Computed values

DFT (PBEsol) gives orthorhombic TiNbIr2Co2 in Amm2 a unit cell volume (12 atoms) of 158.9 Å³.

PET-OMat-S (machine-learned potential) gives TaAs2 in C2/m a unit cell volume (Z = 4) of 220.5 Å³.